Computed values

a-C46Si46H8 (2.660 g/cm3)
functional: r2SCAN+rVV10
remark: a learned potential made the glass; this method failed its lab check; its conductivities tend to be low
Allen-Feldman thermal conductivity (600 K): 1.58 W/(m K)

NpO12Ta3Tl2 [R-3m]
functional: r2SCAN
mean Bader basin volume (Tl): 34.5 Å³
mean Bader basin volume (Np): 13.2 Å³
mean Bader basin volume (Ta): 9.0 Å³
mean Bader basin volume (O): 15.3 Å³

NbVO5 [P4/nmm]
functional: r2SCAN
shear modulus: 48 GPa
Young's modulus: 123 GPa

Pt5In [C2/m]
functional: r2SCAN
unscreened plasma energy of free electrons: 5.30 eV
least unscreened plasma energy over polarisations: 4.11 eV
lowest plasmon: 23.61 eV
plasmonic quality −ε1/ε2 at 633 nm: 0.67
sunlight absorbed by an opaque piece: 29 %
daylight through a 10 nm film: 23 %

AsLiMgO4 [Pnma]
functional: r2SCAN
isochoric specific heat at 298 K: 0.741 J/(g K)

a-In2O3–Ga2O3 (80 mol% In2O3, 20 mol% Ga2O3)
functional: r2SCAN+rVV10
remark: a learned potential made the glass
Cahill-Pohl minimum thermal conductivity at 300 K: 0.89 W/(m K)
Cahill-Pohl minimum thermal conductivity at high temperature: 0.99 W/(m K)
longitudinal speed of sound: 4.89 km/s
transverse speed of sound: 2.46 km/s

H3LiSe2 [C2/m]
functional: r2SCAN+rVV10
volume: 19.1 Å³ per atom

HfSe4Ti [Pmn21]
functional: B3LYP
calculated band gap: 1.16 eV

C3H9F6N3O2V2 [P2221]
functional: HSE06
calculated least direct gap: 4.47 eV

MnZr5 [Cmmm]
functional: r2SCAN
absorption of a small sphere in water (400 to 700 nm): 11 μm²/μm³
absorption of a small sphere in water (700 to 1350 nm): 4.2 μm²/μm³

Al4CO4 [Cmc21]
functional: diffusion Monte Carlo on cohesion (with LDA's fixed nodes)
cohesive energy by diffusion Monte Carlo: 6.19 eV per atom

BaGa2Se6Sn [C2/c]
functional: r2SCAN+rVV10
energy above hull: 91 meV/atom
cohesive energy: 3.73 eV/atom
density: 5.04 g/cm³
formation energy with spin-orbit coupling: -0.932 eV/atom
experimental value: BaGa2Se6Sn (trigonal, R3): density 5.253 g/cm³ (153 K, calculated from X-ray cell)

BaIn2 [Imma], -0.75% biaxial strain in the (001) plane
functional: WC
density of states within about 0.2 eV of the Fermi level: 0.238 states/eV per atom
energy relative to the unstrained cell: 0.658 meV/atom
mean in-plane stress, positive in tension: -0.469 GPa

FePt2Ni [P4/mmm]
functional: PET-OMat-S (machine-learned potential)
volume: 13.7 Å³ per atom

KSmTe2 [R-3m]
functional: r2SCAN+rVV10
remark: 4f levels left out
energy above hull: 0.0 meV/atom
density: 5.12 g/cm³
formation energy with spin-orbit coupling: -1.659 eV/atom

Bi3LaSe6 [P21/m], Bi-on-Se antisite defect (BiSe), site 2e at 0.57 0.25 0.4
functional: r2SCAN+rVV10 with HSE06 band edges
remark: further charges may be stable
transition level above valence band (0/-1): 0.41 eV
transition level below conduction band (0/-1): 1.17 eV

B2CaIr2 [Fddd]
functional: r2SCAN
nearest neighbours (Ir–B): 2.07 Å
nearest neighbours (Ca–B): 2.98 Å

As2SiSr [I-42d], (110) surface plane
functional: r2SCAN
surface ionization energy: 4.11 eV

Br8MnPb2Sn [P2/m]
functional: r2SCAN+U+rVV10
sizes of spin moments (with spin-orbit coupling, Mn): 4.56 μB

CGd2Sc2Si2 [I4/mmm]
functional: r2SCAN
electrons per atom (filled shells, C 2p): 3.4
band centre from the Fermi level (filled shells, C 2p): -2.52 eV

Al5Rh [Pmma]
functional: r2SCAN
mean Bader charge (Rh): -4.62 e
mean Bader charge (Al): 0.92 e

BiLa3O6 [R-3]
functional: r2SCAN
calculated band gap: 3.12 eV

amorphous HfScTaOx (Hf:Sc:Ta = 78:14:8)
functional: r2SCAN with HSE06's shift
remark: a learned potential made the glass
calculated Tauc gap: 5.181 eV
refractive index at 633 nm: 2.122

Li3O6Tc2 [C2/m]
functional: r2SCAN shifted to the HSE06 gap
calculated onset above band gap: 0.09 eV
onset of direct absorption at 10 per μm: 0.67 eV
direct absorption at 589 nm: 19 per μm
efficiency of an ideal solar cell 0.5 μm thick by direct absorption: 12.6 %